DFT results

r²SCAN gives AsBiCa2OSr2 (I4mm, no. 107) ((110) in-plane biaxial strain of +1.5%) (remark: doubtful) a k at 589 nm of 0.234.
PBEsol predicts that Ag2Bi2O4Se2Zr (I4/mmm, no. 139) (remark: doubtful) has a k at 589 nm of 0.749.
PBEsol gives Co3IrP4Ti4 (P-43m, no. 215) (remark: doubtful: two programs disagree under PBEsol) a k at 589 nm of 0.566.
PBEsol gives Ag4C4N4STe3 (Pm, no. 6) ((001) in-plane biaxial strain of +3%) (remark: doubtful) a k at 589 nm of 0.160.